DFT results

formula & space group & functional & hydrostatic bulk modulus [GPa] \\
\hline
ScRu2B3 & Cmcm & r²SCAN & 256 \\
ZnRh₄La₂Sb₃ & P4̄m2 & r²SCAN & 120 \\
V₃Ti₂Cu₁₅S₂₀ & P4̄2m & r²SCAN & 42.5 \\
RhMgSrBa & R3m & r2SCAN+rVV10 & 16.9 \\
CdSrP₄O₁₂ & P2₁/c & r²SCAN & 51.8 \\